* Ca₂ZnHfS₅ (calcium zinc hafnium sulfide) (Cmc2₁, #36): r²SCAN entropy of lattice vibrations at 50 K 27.9 J/(mol K), entropy of lattice vibrations at 100 K 88.2 J/(mol K), entropy of lattice vibrations at 200 K 197.1 J/(mol K), entropy of lattice vibrations at 298 K 276.3 J/(mol K), entropy of lattice vibrations at 600 K 425.7 J/(mol K), entropy of lattice vibrations at 1000 K 539.1 J/(mol K)
* Ba2GeO4 (Pnma): r²SCAN entropy of lattice vibrations at 50 K 25.9 J/(mol K), entropy of lattice vibrations at 100 K 68.6 J/(mol K), entropy of lattice vibrations at 200 K 138.6 J/(mol K), entropy of lattice vibrations at 298 K 191.8 J/(mol K), entropy of lattice vibrations at 600 K 300.3 J/(mol K), entropy of lattice vibrations at 1000 K 386.4 J/(mol K)
* In₆ReO₁₂ (indium rhenium oxide) (R-3, #148): r²SCAN entropy of lattice vibrations at 50 K 36 J/(mol K), entropy of lattice vibrations at 100 K 118 J/(mol K), entropy of lattice vibrations at 200 K 279 J/(mol K), entropy of lattice vibrations at 298 K 416 J/(mol K), entropy of lattice vibrations at 600 K 705 J/(mol K), entropy of lattice vibrations at 1000 K 939 J/(mol K)
* Ba₄AgSb₃O₁₂ (Im-3m, #229): r²SCAN entropy of lattice vibrations at 50 K 52 J/(mol K), entropy of lattice vibrations at 100 K 172 J/(mol K), entropy of lattice vibrations at 200 K 378 J/(mol K), entropy of lattice vibrations at 298 K 534 J/(mol K), entropy of lattice vibrations at 600 K 848 J/(mol K), entropy of lattice vibrations at 1000 K 1094 J/(mol K)